Within rev-vdW-DF2, ordered Hf0.75Zr0.25Se2 (#1) is found to have an effective mass of electrons of 0.64 m_e.
Within r2SCAN+rVV10, the strontium manganese sulfide Sr5MnS6 (#12) is found to have a bulk modulus B of 57 GPa.
Within MS2, hafnium monosilicide (#225) is found to have a ΔH_f of -0.45 eV per atom. Experiment gives HfSi (Pnma) a formation enthalpy of -142 kJ/mol (298 K).
Within r²SCAN, Mg2Fe3As (R-3m) is found to have a V_zz(Mg) of -1.22 ×10²¹ V/m², a Mg quadrupolar asymmetry parameter η_Q of 0.00, a Mg quadrupolar coupling magnitude of 5.86 MHz, a highest NQR transition frequency for Mg of 1.76 MHz, a V_zz(Fe) of -6.01 ×10²¹ V/m² and a Fe quadrupolar asymmetry parameter η_Q of 0.66.
Within r2SCAN with hybrid band edges, an amorphous Si0.8Ba0.2O1.8/GaN gate stack (remark: a learned potential made the glass) is found to have a valence band offset (hole barrier) of 1.63 eV.
K1 Ni1 O9 P3 (#146) was studied in r2SCAN+U, where its C11 equals 91.7 GPa, its C12 equals 31.6 GPa, its C13 equals 8.4 GPa, its C33 equals 89.6 GPa, its C44 equals 39.9 GPa and its C14 equals 1.0 GPa.
Within r2SCAN + SOC, the cesium zirconium arsenide Cs2ZrAs2 (#72) is found to have a SOC-induced valence-band spin splitting of 0.00 meV, a valence-band linear Rashba/Dresselhaus spin-splitting coefficient of 0.00 eV Å, a spin-splitting energy ΔE (CB) of 0.00 meV and a spin-splitting strength α in the conduction band of 0.00 eV Å.
intermetallic Zr2PdAl6 (#164) was studied in r²SCAN, where its V_zz(Zr) equals 2.37 ×10²¹ V/m², its Zr quadrupolar asymmetry parameter η_Q equals 0.00, its Zr quadrupolar coupling magnitude equals 10.1 MHz, its highest NQR transition frequency for Zr equals 3.03 MHz, its V_zz(Pd) equals 2.55 ×10²¹ V/m² and its Pd quadrupolar asymmetry parameter η_Q equals 0.00.